* zinc tin diphosphide (P-4m2, No. 115), holes: HSE06 with spin–orbit coupling highest power factor over relaxation time (300 K) 13 ×10¹⁰ W/(m K² s), highest power factor over relaxation time (600 K) 41 ×10¹⁰ W/(m K² s), highest power factor over relaxation time (900 K) 76 ×10¹⁰ W/(m K² s)
* ordered AlSb0.75As0.25 (P-43m, No. 215), electron carriers: r2SCAN with spin–orbit coupling highest power factor over relaxation time (300 K) 7.7 ×10¹⁰ W/(m K² s), highest power factor over relaxation time (600 K) 32 ×10¹⁰ W/(m K² s), highest power factor over relaxation time (900 K) 69 ×10¹⁰ W/(m K² s)
* ZnAuF5 (P-1), electrons: HSE06 with spin–orbit coupling highest power factor over relaxation time (300 K) 11 ×10¹⁰ W/(m K² s), highest power factor over relaxation time (600 K) 21 ×10¹⁰ W/(m K² s), highest power factor over relaxation time (900 K) 22 ×10¹⁰ W/(m K² s)
* indium(III) fluoride (Pm-3m, No. 221), holes: HSE06 with spin–orbit coupling highest power factor over relaxation time (300 K) 32 ×10¹⁰ W/(m K² s), highest power factor over relaxation time (600 K) 56 ×10¹⁰ W/(m K² s), highest power factor over relaxation time (900 K) 80 ×10¹⁰ W/(m K² s)
* wurtzite boron monoarsenide (P63mc, No. 186), electron carriers: HSE06 with spin–orbit coupling highest power factor over relaxation time (300 K) 30 ×10¹⁰ W/(m K² s), highest power factor over relaxation time (600 K) 97 ×10¹⁰ W/(m K² s), highest power factor over relaxation time (900 K) 180 ×10¹⁰ W/(m K² s)
* GeP2Se6 (R3, No. 146), electron carriers: r2SCAN with spin–orbit coupling (remark: The undoped crystal's own electrons and holes change the coefficient by 10 μV/K or more up to 10¹⁸ per cm³ at 600 K and up to 10¹⁹ at 900 K, and the second set's often at heavier doping and lower temperature too. Those values hang on the gap, and on giving electrons and holes the same relaxation time. r2SCAN usually makes a gap too narrow. HSE06 gives these bands a gap of 1.01 eV) highest power factor over relaxation time (with a coefficient of at least 100 microvolt per K, 300 K) 1.8 ×10¹⁰ W/(m K² s)
* lanthanum dioxycarbonate (C2/c, No. 15), holes: r2SCAN with spin–orbit coupling highest power factor over relaxation time (300 K) 12 ×10¹⁰ W/(m K² s), highest power factor over relaxation time (600 K) 20 ×10¹⁰ W/(m K² s), highest power factor over relaxation time (900 K) 22 ×10¹⁰ W/(m K² s)
* HgCd2Se2S (Cmc21, No. 36), electron carriers: HSE06 with spin–orbit coupling highest power factor over relaxation time (300 K) 1.3 ×10¹⁰ W/(m K² s), highest power factor over relaxation time (600 K) 3.4 ×10¹⁰ W/(m K² s), highest power factor over relaxation time (900 K) 6.2 ×10¹⁰ W/(m K² s)
* cubic strontium hafnium oxide, electron carriers: r2SCAN with spin–orbit coupling highest power factor over relaxation time (with a coefficient of at least 100 microvolt per K, 300 K) 7.1 ×10¹⁰ W/(m K² s), highest power factor over relaxation time (with a coefficient of at least 100 microvolt per K, 600 K) 25 ×10¹⁰ W/(m K² s)
* BaGa2GeSe6 (P1), holes: HSE06 with spin–orbit coupling highest power factor over relaxation time (300 K) 14 ×10¹⁰ W/(m K² s), highest power factor over relaxation time (600 K) 26 ×10¹⁰ W/(m K² s), highest power factor over relaxation time (900 K) 34 ×10¹⁰ W/(m K² s)
* α-lanthanum metaborate, holes: HSE06 with spin–orbit coupling highest power factor over relaxation time (300 K) 19 ×10¹⁰ W/(m K² s), highest power factor over relaxation time (600 K) 28 ×10¹⁰ W/(m K² s), highest power factor over relaxation time (900 K) 31 ×10¹⁰ W/(m K² s)
* Ba4Hf3O10 (I4/mmm, No. 139), electron carriers: HSE06 with spin–orbit coupling highest power factor over relaxation time (300 K) 10 ×10¹⁰ W/(m K² s), highest power factor over relaxation time (600 K) 25 ×10¹⁰ W/(m K² s), highest power factor over relaxation time (900 K) 42 ×10¹⁰ W/(m K² s)
* SrZnSn (P63/mmc, No. 194), electron carriers: HSE06 with spin–orbit coupling highest power factor over relaxation time (300 K) 20 ×10¹⁰ W/(m K² s), highest power factor over relaxation time (600 K) 57 ×10¹⁰ W/(m K² s), highest power factor over relaxation time (900 K) 79 ×10¹⁰ W/(m K² s)
* brannerite-type zinc metavanadate (C2/m, No. 12), holes: HSE06 with spin–orbit coupling highest power factor over relaxation time (300 K) 13 ×10¹⁰ W/(m K² s), highest power factor over relaxation time (600 K) 31 ×10¹⁰ W/(m K² s), highest power factor over relaxation time (900 K) 44 ×10¹⁰ W/(m K² s)
* Ca3AlAs3 (Pnma, No. 62), electron carriers: HSE06 with spin–orbit coupling highest power factor over relaxation time (300 K) 4.8 ×10¹⁰ W/(m K² s), highest power factor over relaxation time (600 K) 13 ×10¹⁰ W/(m K² s), highest power factor over relaxation time (900 K) 22 ×10¹⁰ W/(m K² s)
* neodymium oxyselenide (P-3m1, No. 164), holes: r2SCAN with spin–orbit coupling highest power factor over relaxation time (300 K) 5.1 ×10¹⁰ W/(m K² s), highest power factor over relaxation time (600 K) 14 ×10¹⁰ W/(m K² s), highest power factor over relaxation time (900 K) 26 ×10¹⁰ W/(m K² s)
* gamma-cadmium(II) hydroxide, electron carriers: HSE06 with spin–orbit coupling highest power factor over relaxation time (300 K) 2.4 ×10¹⁰ W/(m K² s), highest power factor over relaxation time (600 K) 6.8 ×10¹⁰ W/(m K² s), highest power factor over relaxation time (900 K) 12 ×10¹⁰ W/(m K² s)
* ZnInGaTe2Se2 (P1, No. 1), electron carriers: r2SCAN with spin–orbit coupling highest power factor over relaxation time (300 K) 4.1 ×10¹⁰ W/(m K² s), highest power factor over relaxation time (600 K) 16 ×10¹⁰ W/(m K² s), highest power factor over relaxation time (900 K) 34 ×10¹⁰ W/(m K² s)
* LaCuOTe (P4/nmm), electrons: HSE06 with spin–orbit coupling highest power factor over relaxation time (with a coefficient of at least 100 microvolt per K, 300 K) 22 ×10¹⁰ W/(m K² s)
* RbCu2TaTe4 (Ama2, No. 40), electron carriers: r2SCAN with spin–orbit coupling (remark: The undoped crystal's own electrons and holes change the coefficient by 10 μV/K or more up to 10¹⁸ per cm³ at 900 K, and the second set's often at heavier doping and lower temperature too. Those values hang on the gap, and on giving electrons and holes the same relaxation time. r2SCAN usually makes a gap too narrow. HSE06 gives these bands a gap of 1.70 eV) highest power factor over relaxation time (300 K) 12 ×10¹⁰ W/(m K² s), highest power factor over relaxation time (600 K) 19 ×10¹⁰ W/(m K² s), highest power factor over relaxation time (900 K) 20 ×10¹⁰ W/(m K² s)
* Zr2N2S (P-3m1), holes: r2SCAN with spin–orbit coupling (remark: The undoped crystal's own electrons and holes change the coefficient by 10 μV/K or more up to 10¹⁸ per cm³ at 900 K, and the second set's often at heavier doping and lower temperature too. Those values hang on the gap, and on giving electrons and holes the same relaxation time. r2SCAN usually makes a gap too narrow. HSE06 gives these bands a gap of 1.42 eV) highest power factor over relaxation time (with a coefficient of at least 100 microvolt per K, 600 K) 8.8 ×10¹⁰ W/(m K² s), highest power factor over relaxation time (with a coefficient of at least 100 microvolt per K, 900 K) 20 ×10¹⁰ W/(m K² s)
* BaIn2As2 (P2/m, No. 10), electron carriers: r2SCAN with spin–orbit coupling (remark: The undoped crystal's own electrons and holes change the coefficient by 10 μV/K or more up to 10¹⁸ per cm³ at 900 K, and the second set's often at heavier doping and lower temperature too. Those values hang on the gap, and on giving electrons and holes the same relaxation time. r2SCAN usually makes a gap too narrow. HSE06 gives these bands a gap of 0.67 eV) highest power factor over relaxation time (300 K) 3.7 ×10¹⁰ W/(m K² s), highest power factor over relaxation time (600 K) 15 ×10¹⁰ W/(m K² s), highest power factor over relaxation time (900 K) 31 ×10¹⁰ W/(m K² s)
* Ca3PbH2 (Cmcm, No. 63), holes: r2SCAN with spin–orbit coupling (remark: The undoped crystal's own electrons and holes change the coefficient by 10 μV/K or more up to 10¹⁸ per cm³ at 300 K, up to 10¹⁹ at 600 K and up to 10²⁰ at 900 K, and the second set's often at heavier doping and lower temperature too. Those values, of which some even have their sign reversed, hang on the gap, and on giving electrons and holes the same relaxation time. r2SCAN usually makes a gap too narrow. HSE06 gives these bands a gap of 0.26 eV) highest power factor over relaxation time (300 K) 4.0 ×10¹⁰ W/(m K² s), highest power factor over relaxation time (600 K) 10 ×10¹⁰ W/(m K² s), highest power factor over relaxation time (900 K) 16 ×10¹⁰ W/(m K² s)
* Ba2Nb2O7 (Cmc21), electrons: r2SCAN with spin–orbit coupling highest power factor over relaxation time (300 K) 5.9 ×10¹⁰ W/(m K² s), highest power factor over relaxation time (600 K) 15 ×10¹⁰ W/(m K² s), highest power factor over relaxation time (900 K) 23 ×10¹⁰ W/(m K² s)